AlBP2 (space group P3m1)
functional: PET-OMAD-S (machine-learned potential)
unit cell volume: 62.90 Å³
number of formula units Z: 1
volume per atom: 15.73 Å³

rock-salt cadmium(II) telluride
functional: PET-MAD-S 1.6 (machine-learned potential)
unit cell volume (Z = 4): 225.9 Å³

Na$_{5}$O$_{12}$Pu$_{3}$ (space group R3)
functional: DFT (r2SCAN)
unit cell volume (hexagonal axes, Z = 3): 830.4 Å³

AmOBr (space group P4/nmm)
functional: rev-vdW-DF2
unit cell volume: 121.5 Å³
number of atoms in the cell: 6

RuTaO4 (space group I41md)
functional: DFT (r2SCAN)
unit cell volume: 269.0 Å³
number of atoms in the cell: 24

Ga$_{2}$O$_{2}$Ti$_{5}$Zr (space group Amm2)
functional: HSE12s
unit cell volume: 276.5 Å³
number of atoms in the cell: 20

AsSbSr (space group P2$_{1}$/m)
functional: r2SCAN+rVV10
unit cell volume: 171.4 Å³
number of formula units Z: 2

AlBGa$_{2}$Sb$_{4}$ (space group R3m)
functional: DFT (r2SCAN)
unit cell volume (hexagonal axes): 631.4 Å³
number of formula units Z: 3

Ta3Si (space group P42/n)
functional: PET-OMAD-S (machine-learned potential)
unit cell volume: 529.5 Å³
number of atoms in the cell: 32
volume per atom: 16.55 Å³

TiNbRuAl5 (space group P4/mmm)
functional: TPSS
unit cell volume (8 atoms): 122.6 Å³
volume per atom: 15.33 Å³

lead tetrafluoroberyllate (space group P2$_{1}$/m)
functional: r2SCAN+rVV10
unit cell volume: 167.6 Å³
number of formula units Z: 2

AuGaYZn$_{2}$ (space group I$\bar{4}$m2)
functional: DFT-LDA
unit cell volume: 175.5 Å³
number of atoms in the cell: 10
volume per atom: 17.55 Å³

tungsten tetraboride (space group P6$_{3}$/mmc)
functional: DFT (PBEsol)
unit cell volume: 81.70 Å³
number of atoms in the cell: 10

P$_{2}$S$_{6}$Th (space group P4$_{2}$/m)
functional: r2SCAN+rVV10
unit cell volume: 470.9 Å³
number of formula units Z: 2

GeNi$_{8}$Rh$_{2}$ (space group C2/m)
functional: DFT (r2SCAN)
unit cell volume (Z = 2): 251.2 Å³

Br$_{6}$CaKU (space group P$\bar{3}$1c)
functional: r2SCAN+U
unit cell volume (18 atoms): 690.8 Å³